DFT results

La$_{2}$Ir$_{4}$ZnGa$_{3}$ (P-4m2) | r2SCAN | absorption of a small sphere in water (400 to 700 nm) 13 μm²/μm³ | absorption of a small sphere in water (700 to 1350 nm) 4.2 μm²/μm³
Ta$_{2}$VRu (P4/mmm) | r2SCAN | absorption of a small sphere in water (400 to 700 nm) 11 μm²/μm³ | absorption of a small sphere in water (700 to 1350 nm) 4.2 μm²/μm³
ordered Hg$_{0.25}$Cd$_{0.75}$O (Pmn2$_{1}$) | r2SCAN | absorption of a small sphere in water (400 to 700 nm) 9.8 μm²/μm³ | absorption of a small sphere in water (700 to 1350 nm) 5.8 μm²/μm³
Sc$_{5}$MgAl$_{4}$ (P4/mmm) | r2SCAN | absorption of a small sphere in water (400 to 700 nm) 16 μm²/μm³ | absorption of a small sphere in water (700 to 1350 nm) 3.6 μm²/μm³
La$_{5}$Au (P4/mmm) | r2SCAN | absorption of a small sphere in water (400 to 700 nm) 17 μm²/μm³ | absorption of a small sphere in water (700 to 1350 nm) 4.2 μm²/μm³
WMo15 (Cmmm) | r2SCAN | absorption of a small sphere in water (400 to 700 nm) 8.8 μm²/μm³ | absorption of a small sphere in water (700 to 1350 nm) 4.7 μm²/μm³
Rh$_{2}$Ga$_{2}$Ge (P-3m1) | r2SCAN | absorption of a small sphere in water (400 to 700 nm) 15 μm²/μm³ | absorption of a small sphere in water (700 to 1350 nm) 9.1 μm²/μm³
La$_{6}$BiSe$_{5}$ (C2/m) | r²SCAN+rVV10 | absorption of a small sphere in water (400 to 700 nm) 18 μm²/μm³ | absorption of a small sphere in water (700 to 1350 nm) 25 μm²/μm³
YZn (Cmcm) | r2SCAN | absorption of a small sphere in water (400 to 700 nm) 30 μm²/μm³ | absorption of a small sphere in water (700 to 1350 nm) 6.5 μm²/μm³
tetragonal HoCu2Si2 (I4/mmm) | r2SCAN | absorption of a small sphere in water (400 to 700 nm) 15 μm²/μm³ | absorption of a small sphere in water (700 to 1350 nm) 6.4 μm²/μm³
Ca$_{2}$MgAsN (P4/mmm) | r2SCAN | absorption of a small sphere in water (400 to 700 nm) 4.2 μm²/μm³ | absorption of a small sphere in water (700 to 1350 nm) 1.9 μm²/μm³
ScZrFeCo (P4mm) | r2SCAN | absorption of a small sphere in water (400 to 700 nm) 12 μm²/μm³ | absorption of a small sphere in water (700 to 1350 nm) 4.2 μm²/μm³
Sc$_{2}$Ga$_{3}$ (Fdd2) | r2SCAN | absorption of a small sphere in water (400 to 700 nm) 16 μm²/μm³ | absorption of a small sphere in water (700 to 1350 nm) 4.6 μm²/μm³
SrCo$_{2}$AsP (I4mm) | r2SCAN | absorption of a small sphere in water (400 to 700 nm) 23 μm²/μm³ | absorption of a small sphere in water (700 to 1350 nm) 9.8 μm²/μm³
MgGeP (P-3m1) | r2SCAN | absorption of a small sphere in water (400 to 700 nm) 5.1 μm²/μm³ | absorption of a small sphere in water (700 to 1350 nm) 5.0 μm²/μm³
Fe (P6$_{3}$/mmc) | r2SCAN | absorption of a small sphere in water (400 to 700 nm) 15 μm²/μm³ | absorption of a small sphere in water (700 to 1350 nm) 5.6 μm²/μm³